Simulation summary

| formula | symmetry | theory | result |
|---|---|---|---|
| Sn$_5$Mg$_4$ | I4/mmm, #139 | r2SCAN | maximum ρλ over the transport axes 12.5 ×10⁻¹⁶ Ω m² |
| Y$_6$Si$_2$SeS$_3$ | C2/m, #12 | r2SCAN | maximum ρλ over the transport axes 27.7 ×10⁻¹⁶ Ω m² |
| Y2IrSi2 | C2/m | r2SCAN | maximum ρλ over the transport axes 46.7 ×10⁻¹⁶ Ω m²; spin polarization of the current 35 % |
| Rh$_4$SiSb$_3$ | Pm, #6 | r2SCAN | maximum ρλ over the transport axes 31.7 ×10⁻¹⁶ Ω m² |
| Au$_8$Pt | I4/mmm, #139 | r2SCAN | maximum ρλ over the transport axes 14.2 ×10⁻¹⁶ Ω m² |
| CuGe$_2$Se$_4$ | P-42m, #111 | r2SCAN+rVV10 | maximum ρλ over the transport axes 35.7 ×10⁻¹⁶ Ω m² |
| Sc3Ni2Zn4 | C2/m | r2SCAN | maximum ρλ over the transport axes 31.5 ×10⁻¹⁶ Ω m² |
| LaHf2Zn9 | R-3m | r2SCAN | maximum ρλ over the transport axes 15.6 ×10⁻¹⁶ Ω m²; spin polarization of the current -3 % |
| WZr$_2$B$_6$ | P6/mmm, #191 | r2SCAN | maximum ρλ over the transport axes 9.58 ×10⁻¹⁶ Ω m²; spin polarization of the current -14 % |
| PtIr$_3$La$_6$ | P2$_1$/m, #11 | r2SCAN | maximum ρλ over the transport axes 39.3 ×10⁻¹⁶ Ω m² |
| DyPt2Ge2 | #139 | r2SCAN | maximum ρλ over the transport axes 13.4 ×10⁻¹⁶ Ω m² |
| PtPdLi$_2$H$_6$ | R-3, #148 | r2SCAN | maximum ρλ over the transport axes 16.5 ×10⁻¹⁶ Ω m² |